Simulation summary

1. Ru5FeTi3Si3 (Imm2, #44): r²SCAN (remark: doubtful: the gap is so narrow that the bands may be inverted) hole mass (harmonic mean over directions) 0.240 m_e
2. BaKSF (P4/nmm, #129): HLE16 (remark: doubtful) hole mass (harmonic mean over directions) 2.581 m_e
3. GaSeF (P2_1/m, #11): rVV10 (remark: doubtful) hole mass (harmonic mean over directions) 1.705 m_e
4. SnPb5SeS5 (Pm): r²SCAN hole mass (harmonic mean over directions) 0.135 m_e